Simulation summary

Task: estimate the PBEsol result for Sn2Ge3Te5 [C2/m].
Answer: volume of the unit cell (20 atoms) 556.4 Å³ and volume per atom 27.82 Å³

Q: What does r2SCAN+rVV10 give for Mg2V2O7 (magnesium pyrovanadate) [P-3, No. 147]?
A: The unit cell volume is 238.5 Å³, the number of formula units Z is 2 and the volume per atom is 10.84 Å³.

Q: What does r2SCAN give for TbScPd [I4_1/amd, No. 141]?
A: The conventional cell volume is 1066 Å³ and the number of formula units Z is 16.

Task: estimate the LDA result for Ag2O (disilver oxide) [Fm-3m, No. 225].
Answer: unit cell volume (Z = 4) 174.6 Å³ and volume per atom 14.55 Å³

Q: What does r2SCAN give for TaNiOs2 [P4/mmm, No. 123]?
A: The cell volume V is 56.00 Å³ and the number of formula units Z is 1.

Task: estimate the HSE06 result for Mg2Ge2SbP3 [C2, No. 5].
Answer: unit cell volume 384.2 Å³ and number of formula units Z 2

Q: What does PBEsol give for PbBeZnSe3 [P3m1]?
A: The volume of the unit cell (Z = 1) is 145.8 Å³ and the volume per atom is 24.31 Å³.

Task: estimate the PET-MAD-S 1.6 (machine-learned potential) result for In2B2P3Sb [R3m, No. 160].
Answer: conventional cell volume (hexagonal axes) 481.6 Å³ and number of atoms in the cell 24

Task: estimate the r2SCAN+rVV10 result for Pb5Bi2O8 [P4mm, No. 99].
Answer: cell volume V (15 atoms) 289.1 Å³

Task: estimate the rVV10 result for Hg2Br3I [Pmm2, No. 25].
Answer: unit cell volume 210.9 Å³, number of atoms in the cell 6 and volume per atom 35.15 Å³

Task: estimate the optB88-vdW result for PdCo3GeSi3 [R3, No. 146].
Answer: cell volume V (hexagonal axes) 295.9 Å³ and number of atoms in the cell 24

Task: estimate the PBE+D3(BJ) result for GeSSe [P3m1, No. 156].
Answer: unit cell volume 62.38 Å³ and number of formula units Z 1